Formula & Symmetry & Method & Result \\
\hline
tetragonal Sn$_2$IrRhSr & P4/nmm & DFT (r2SCAN) & resistivity times mean free path along worst axis 59.6 ×10⁻¹⁶ Ω m² \\
Cs2LiInAs2 & Ibam & r2SCAN with spin–orbit coupling & valence spin splitting 0.00 meV; valence spin splitting coefficient α 0.00 eV Å; conduction spin splitting 0.00 meV; conduction spin splitting coefficient α 0.00 eV Å \\